{"formula": "CuTi on amorphous ZrO2", "xc": "r2SCAN with HSE06 band edges", "remark": "a learned potential made the glass; doubtful", "hole barrier [eV]": 4.12}
{"formula": "Al4GaP4As", "sg": "No. 8", "case": "(010) face, 5.8 Å thick film", "xc": "PBEsol", "surface ionization energy [eV]": 5.55}
{"formula": "V6AlSn", "sg": "Pm-3", "case": "Cd substituting for Al, 1 in 4", "xc": "r²SCAN", "density of states within about 0.4 eV of the Fermi level [states/eV per atom]": 1.271}
{"formula": "Zn4Li2O5", "sg": "No. 58", "xc": "r²SCAN", "density [g/cm³]": 4.92, "energy above competing phases [meV/atom]": 12, "cohesive energy [eV/atom]": 3.84}
{"formula": "CdCu2O4", "sg": "No. 141", "xc": "r2SCAN shifted to the HSE06 gap", "calculated onset above band gap [eV]": 0.35, "onset of direct absorption at 10 per μm [eV]": 2.89, "direct absorption at 589 nm [per μm]": 0.00, "efficiency of an ideal solar cell 0.5 μm thick by direct absorption [%]": 6.8}
{"formula": "CsH2PO4", "sg": "No. 14", "xc": "r²SCAN", "hole mass (along b) [m_e]": 3.5, "hole mass (along a) [m_e]": 15}
{"formula": "Cu2UBr6", "sg": "C2/c", "xc": "r2SCAN+rVV10", "volume [Å³/atom]": 29.1}
{"formula": "wurtsalt ZrZnN2", "case": "Nb(Zr)", "xc": "HSE06", "remark": "further charges may be stable", "transition level above valence band (+1/0) [eV]": 2.27, "transition level below conduction band (+1/0) [eV]": 0.94, "transition level above valence band (0/-1) [eV]": 2.66, "transition level below conduction band (0/-1) [eV]": 0.55}
{"formula": "NiRhPdPt", "sg": "I-4m2", "xc": "r²SCAN", "remark": "metallic, and in good metals electrons carry most of the heat", "bulk over shear modulus": 2.36, "longitudinal sound speed [km/s]": 5.00, "transverse sound speed [km/s]": 2.60, "mean sound speed [km/s]": 2.91, "Debye temperature [K]": 361, "minimum lattice thermal conductivity [W/(m K)]": 0.98}
{"formula": "NH4H2PO4", "sg": "P212121", "xc": "r2SCAN+rVV10", "hole mass (along b) [m_e]": 6.4, "hole mass (along a) [m_e]": 7.8}
{"formula": "FeTl3Cl6", "sg": "No. 36", "xc": "r2SCAN+U+rVV10", "mean Bader basin volume (Tl) [Å³]": 32.7, "mean Bader basin volume (Fe) [Å³]": 11.3, "mean Bader basin volume (Cl) [Å³]": 33.8}
{"formula": "CdCN2", "sg": "No. 166", "xc": "RPA@r2SCAN", "formation energy [eV/atom]": 0.11}
{"formula": "BaTb2S4", "sg": "Pnma", "case": "Ba on Tb's site, site 4c at 0.07 0.25 0.39", "xc": "r2SCAN+rVV10 with HSE06 band edges", "remark": "further charges may be stable", "zero phonon line (electron capture at charge 0) [eV]": 2.04, "relaxation energy (electron capture at charge 0) [eV]": 0.64, "mean phonon energy (electron capture at charge 0) [meV]": 28, "lower bound on the Huang Rhys factor (electron capture at charge 0)": 22.5, "classical barrier to nonradiative capture (electron capture at charge 0) [eV]": 0.78, "emission peak if radiative (electron capture at charge 0) [eV]": 1.41}
{"formula": "Ag2MnSiSe4", "sg": "I-42m", "xc": "r2SCAN+rVV10 shifted to the HSE06 gap", "refractive index at long wavelengths": 2.57, "electronic permittivity": 6.63, "refractive index at 589 nm": 2.87, "birefringence at long wavelengths": 0.071, "birefringence at 589 nm": 0.110, "onset of direct absorption at 1 per μm [eV]": 1.90}
{"formula": "AuTa2", "sg": "No. 140", "case": "in the Zr2Au lattice", "xc": "LDA", "density of states within about 0.2 eV of the Fermi level [states/eV per atom]": 1.101}
{"formula": "MnCeNa2S4", "sg": "No. 74", "xc": "HSE06", "calculated least direct gap [eV]": 1.39}
{"formula": "C2/c Bi2Se3O10(11-1) on R3c LiTaO3(11-20)", "xc": "r2SCAN+rVV10 with HSE06 band edges", "valence offset (film less substrate) [eV]": 0.379}
{"formula": "K2TeBrCl5", "sg": "No. 107", "case": "-2.4% axial strain in the [100] direction", "xc": "B3PW91", "calculated smallest direct gap [eV]": 3.707}
{"formula": "TiZr3O8", "sg": "No. 121", "case": "Nb(Ti)", "xc": "r2SCAN with HSE06 band edges", "remark": "further charges may be stable", "zero phonon line (hole capture at charge 0) [eV]": 4.15}
{"formula": "C6H7ClO4S", "sg": "No. 19", "xc": "r2SCAN+rVV10", "mean Bader basin volume (C) [Å³]": 8.4, "mean Bader basin volume (H) [Å³]": 5.9, "mean Bader basin volume (O) [Å³]": 16.4, "mean Bader basin volume (S) [Å³]": 3.9, "mean Bader basin volume (Cl) [Å³]": 29.9}
{"formula": "Cu2PO4", "sg": "No. 2", "case": "T/K = 300", "xc": "r²SCAN", "cubic forces at classical thermal displacements percent of harmonic": 15, "four phonon percent of heat carrying phonons scattering": 24, "tunnelling percent of conductivity": 32}
{"formula": "FeCuTlF6", "sg": "No. 5", "xc": "r2SCAN+U", "mean Bader charge (Tl) [e]": 0.94, "mean Bader charge (Cu) [e]": 1.44, "mean Bader charge (Fe) [e]": 2.13, "mean Bader charge (F) [e]": -0.75}
{"formula": "Hf6AlGaN2", "sg": "Amm2", "xc": "PBEsol", "volume [Å³/atom]": 16.2}
{"formula": "Mg2Cs3GeBr9", "sg": "No. 164", "xc": "r2SCAN+rVV10", "hole mass (in the ab plane) [m_e]": 1.2, "hole mass (along c) [m_e]": 17}
{"formula": "Zn2AgMg5", "sg": "No. 140", "xc": "r²SCAN", "reflectance (450 nm) [%]": 85, "reflectance (550 nm) [%]": 86, "reflectance (633 nm) [%]": 86, "reflectance (650 nm) [%]": 87}
{"formula": "delta-HfN", "case": "under +1.8% shear between [001] and [110]", "xc": "HSE06", "density of states within about 0.2 eV of the Fermi level [states/eV per atom]": 0.263, "mean Fermi velocity [10⁵ m/s]": 12.36, "energy relative to the unstrained cell [meV/atom]": 1.184, "shear stress [GPa]": 2.069}
{"formula": "PbCaBa", "sg": "No. 129", "xc": "PET-OMat-S (machine-learned potential)", "formation energy [eV/atom]": -0.59}
{"formula": "Al5N3PAs", "sg": "Imm2", "xc": "HSE06", "volume [Å³/atom]": 14.0}
{"formula": "PdP2", "sg": "No. 205", "xc": "optB88-vdW", "shear modulus (Hill average) [GPa]": 88.46, "Young's modulus (Hill average) [GPa]": 217.6, "elastic constant C11 [GPa]": 302.2, "elastic constant C12 [GPa]": 50.24, "elastic constant C44 [GPa]": 69.59, "Poisson's ratio (Hill average)": 0.230}
{"formula": "Cs2SbH", "sg": "No. 62", "xc": "r2SCAN + SOC", "valence spin splitting [meV]": 0.00, "valence spin splitting coefficient α [eV Å]": 0.00, "conduction spin splitting [meV]": 0.00, "conduction spin splitting coefficient α [eV Å]": 0.00}
{"formula": "PdZnTeO6", "sg": "No. 163", "xc": "r²SCAN", "mean on site force constant (Zn) [N/m]": 84, "mean on site force constant (Pd) [N/m]": 665, "mean on site force constant (Te) [N/m]": 676, "mean on site force constant (O) [N/m]": 244}
{"formula": "CeRb2Br4Cl2", "sg": "No. 12", "xc": "HSE06", "calculated band gap [eV]": 2.60}